crystal; theory; work of separation [J/m²]; shortest distance across [Å]; interface dipole [eV]
trigonal SrZn2As2(0001)/rhombohedral Al2O3(0001) interface; r2SCAN+rVV10; 1.05; 2.05; 0.229